First-principles data

1. BaTlO3 (#221): DFT (LDA) cell volume 75.52 Å³, number of atoms in the cell 5